Computed values

r2SCAN gives SrNiBN (P4/nmm) a mean atomic volume of 13.2 Å³/atom.
r2SCAN predicts that calcite-type scandium orthoborate has a maximum directional lattice thermal conductivity at 300 K from the Boltzmann transport equation with r2SCAN of 18.33 W m⁻¹ K⁻¹, a phonon MFP at 50% of cumulative κ_L at 300 K from the Boltzmann transport equation with r2SCAN of 33.0 nm and a κ_L (avg., isotopically pure, 300 K, r2SCAN-BTE) of 18.13 W m⁻¹ K⁻¹.